When orthorhombic KCuZrSe₃ [Cmcm, no. 63] is calculated with r²SCAN, the cell volume is 584.2 Å³ and the number of atoms in the cell is 24. When orthorhombic SnO (tin monoxide) [Cmce, no. 64] is calculated with rev-vdW-DF2, the cell volume is 287.8 Å³ and the number of formula units Z is 8. When Sn2Bi2TeS4 [Cm] is calculated with SevenNet-l3i5 (machine-learned potential), the cell volume (Z = 2) is 533.1 Å³. We ran r2SCAN+rVV10 on tetragonal Y₈BiSb₅ [I-4, no. 82] and found that its cell volume is 783.4 Å³ and its number of formula units Z is 2. When tetragonal MgLa₂O₄ [I4/mmm, no. 139] is calculated with r²SCAN, the cell volume is 189.2 Å³, the number of formula units Z is 2 and the volume per atom is 13.52 Å³. When hexagonal InS (indium monosulfide) [P-6m2, no. 187] is calculated with PBE+D3(BJ), the cell volume is 209.4 Å³ and the number of formula units Z is 4. We ran r²SCAN on tetragonal W₂GeSi₃ [P4mm, no. 99] and found that its cell volume is 82.91 Å³ and its number of formula units Z is 1. We ran EAM (force field) on hexagonal PdCu₁₅ [P-6m2, no. 187] and found that its cell volume (Z = 1) is 194.7 Å³. We ran r2SCAN+rVV10 on tetragonal BeNiI [P4/nmm, no. 129] and found that its cell volume is 126.8 Å³ and its number of formula units Z is 2. When orthorhombic Na₂MgCl₄ [Pbam, no. 55] is calculated with r²SCAN, the cell volume (14 atoms) is 310.5 Å³ and the volume per atom is 22.18 Å³. When tetragonal Ba₄H₄At₃I [I4mm, no. 107] is calculated with GGA-PBEsol, the cell volume (24 atoms) is 684.8 Å³. When Pr2SiP [Cmcm] is calculated with r²SCAN, the cell volume is 416.8 Å³ and the number of formula units Z is 4. When cubic Pd (palladium) [Im-3m, no. 229] is calculated with GGA-PBEsol, the cell volume (2 atoms) is 29.44 Å³. We ran PET-MAD-S 1.6 (machine-learned potential) on trigonal Sc₃Ga₂AlN₆ [P3m1, no. 156] and found that its cell volume is 152.3 Å³ and its number of formula units Z is 1. We ran r2SCAN+rVV10 on hexagonal TiRhAl [P6₃/mmc, no. 194] and found that its cell volume (6 atoms) is 87.22 Å³. We ran PBEsol+D3(BJ) on In2AlSb3 [P3m1] and found that its cell volume (6 atoms) is 192.8 Å³. When hexagonal V₄SnC₂S [P-6m2, no. 187] is calculated with r²SCAN, the cell volume (8 atoms) is 99.12 Å³. We ran r²SCAN on tetragonal KPbAs [P4₂/mmc, no. 131] and found that its cell volume is 213.9 Å³ and its number of atoms in the cell is 6. When monoclinic ZnB₁₂O₁₄(OH)₁₀ [P2₁/c, no. 14] is calculated with r2SCAN+rVV10, the cell volume is 817.8 Å³, the number of formula units Z is 2 and the volume per atom is 8.700 Å³. We ran PBEsol+D3(BJ) on tetragonal SbGaO₂Se [P4mm, no. 99] and found that its cell volume (Z = 1) is 80.57 Å³. We ran HSE on monoclinic CaSe₂ [C2/c, no. 15] and found that its cell volume (Z = 4) is 312.9 Å³. We ran DFT-LDA on hexagonal TiPo [P6₃/mmc, no. 194] and found that its cell volume is 89.74 Å³ and its number of formula units Z is 2. We ran rev-vdW-DF2 on rhombohedral HfZr₃S₈ [R-3m, no. 166] and found that its cell volume (hexagonal axes) is 824.4 Å³ and its number of atoms in the cell is 36. We ran GGA-PBE on GaAlO3 [R3] and found that its cell volume (hexagonal axes) is 564.9 Å³ and its number of atoms in the cell is 60.